DFT results

Ba2AuIn2 (C2/m) was studied in r²SCAN, where its volume of the unit cell (20 atoms) equals 685.0 Å³.

Within EAM (force field), orthorhombic Cu2Co2NiTa (Imm2) is found to have a volume of the unit cell (12 atoms) of 148.7 Å³ and a volume per atom of 12.40 Å³.